Calculations on corundum-type In2O3 (R-3c) with PBEsol yield a unit-cell volume (hexagonal axes) of 383.1 Å³ and a number of formula units Z of 6.
With LDA, we obtain for orthorhombic Ti2NbMoSi4 (Pmmm, No. 47) a unit-cell volume (8 atoms) of 114.0 Å³ and a volume per atom of 14.24 Å³.
Calculations on tetragonal InBiV2O8 (I-4m2, No. 119) with r2SCAN+D3(BJ)-ATM yield a unit-cell volume of 315.8 Å³ and a number of formula units Z of 2.
Calculations on YCuC (P42/mmc) with PBEsol yield a unit-cell volume of 92.35 Å³ and a number of formula units Z of 2.
Calculations on tetragonal Pb3ZrTi2O9 (P4/mmm, No. 123) with r2SCAN yield a unit-cell volume (15 atoms) of 195.1 Å³ and a volume per atom of 13.00 Å³.
With r2SCAN+rVV10, we obtain for orthorhombic RuRhSb2 (Pmn2_1, No. 31) a unit-cell volume of 146.3 Å³ and a number of formula units Z of 2.
Calculations on orthorhombic Mo3Cu (Immm, No. 71) with r2SCAN+SOC yield a unit-cell volume of 118.5 Å³ and a number of formula units Z of 2.
With HSE06, we obtain for MnP-type tungsten phosphide (Pnma, No. 62) a unit-cell volume (8 atoms) of 114.7 Å³ and a volume per atom of 14.33 Å³.